DFT results

| Crystal | Symmetry | Theory | Remark | ΔH_f [eV atom⁻¹] |
|---|---|---|---|---|
| InSSbSe2 | P3m1, trigonal | optB88-vdW | doubtful: it includes the strain energy of another functional's geometry | -0.47 |